Compound & Space group & Method & Remark & Result \\
\hline
Pd2HgTl & Fm-3m & DFT (r2SCAN) & - & D_calc 14.08 g/cc; energy relative to competing phases 67 meV per atom; cohesive energy (E_coh) 2.86 eV per atom; density of states at the Fermi level 0.51 per eV per atom \\
TlPb2Te2Br & I4/mmm & r²SCAN+rVV10 & - & atomic volume 35 Å^3/atom \\
Cd3MgS4 & P-4m2 & DFT (PBEsol) & without LO-TO splitting & ω_max(Γ) 354 1/cm \\
NbNiPd & Imm2 & DFT (r2SCAN) & - & incompressibility 211 GPa \\